Calculated properties

Ca$_{3}$La$_{3}$Pd$_{4}$ (Amm2, no. 38) was studied in r2SCAN meta-GGA, where its Re ε$_{r}$ at 633 nm wavelength equals -3.8 and its imaginary part of the dielectric constant at a wavelength of 633 nm equals 15. Within r2SCAN meta-GGA, Ru$_{2}$AlGe (Fm-3m, no. 225) is found to have an unscreened Drude plasma frequency ħω_p of 6.60 eV, an energy of the lowest plasmon mode of 1.65 eV, a width Δ(ħω) of the transparency band above the plasmon of 0.00 eV, an opaque-surface solar absorptance α$_{sol}$ of 43 %, a light transmittance τ$_{v}$ of a 10 nm layer of 40 % and a ⟨ε$_{2}$^inter⟩ (800–2500 nm) of 3.3. Within r2SCAN meta-GGA, Zr$_{10}$Ge$_{7}$ (P-31m, no. 162) is found to have a 400–700 nm absorption cross section per volume of a sphere in water in the small-particle limit of 13 μm²/μm³ and a 700–1350 nm absorption cross section per volume of a sphere in water in the small-particle limit of 5.8 μm²/μm³. Mg2Y3 (P4/mmm) was studied in DFT-LDA, where its E$_{f}$ equals -0.07 eV atom⁻¹. Hole carriers in Ga$_{7}$AlSb$_{8}$ (F-43m, no. 216) was studied in r2SCAN + spin-orbit coupling (remark: The undoped crystal's own electrons and holes change the coefficient by 10 μV/K or more up to 10¹⁸ per cm³ at 600 K and up to 10¹⁹ at 900 K, and the second set's often at heavier doping and lower temperature too. Those values, of which some even have their sign reversed, hang on the gap, and on giving electrons and holes the same relaxation time. r2SCAN usually makes a gap too narrow. HSE06 gives these bands a gap of 0.76 eV), where its peak thermoelectric power factor per relaxation time at 300 K equals 4.7 ×10¹⁰ W/(m K² s), its peak thermoelectric power factor per relaxation time at 600 K equals 18 ×10¹⁰ W/(m K² s) and its peak thermoelectric power factor per relaxation time at 900 K equals 35 ×10¹⁰ W/(m K² s). Within r2SCAN meta-GGA, the (112) surface of CsPd2P4 (I4/mmm) is found to have a vacuum work function of 3.97 eV. TiSiOF$_{6}$ (P-1, no. 2) was studied in r2SCAN+rVV10, where its atomic volume equals 14.5 Å3/atom. K$_{2}$Na$_{4}$BiSb (P-6m2, no. 187) was studied in r2SCAN+rVV10, where its energy separation between the two highest valence bands equals 0.00 eV. Pnma SnS(100) on F-43m GaAs(110) was studied in r2SCAN+rVV10 with HSE06 band edges, where its valence band offset E$_{v}$(SnS) − E$_{v}$(GaAs) equals 0.166 eV and its conduction band offset E$_{c}$(SnS) − E$_{c}$(GaAs) equals 0.0888 eV. Within r2SCAN meta-GGA, Cs$_{2}$Pt$_{4}$Zn$_{3}$ (Ibam, no. 72) is found to have a ρ of 9.54 g cm⁻³, a ΔE vs. competing phases of 388 meV per atom, a cohesive energy of the solid of 3.23 eV atom⁻¹ and a Fermi-level density of states of 0.27 per eV per atom. Within r2SCAN meta-GGA, Sc2PdCu (P4/mmm) is found to have a shortest Sc–Cu distance of 2.81 Å and a shortest Sc–Pd distance of 2.85 Å. Mn3Pd7 (C2/m) was studied in r2SCAN meta-GGA, where its C44 equals 86.5 GPa, its C55 equals 38.7 GPa, its C66 equals 86.0 GPa, its C15 equals 20.9 GPa, its C25 equals 4.9 GPa and its C35 equals -22.7 GPa.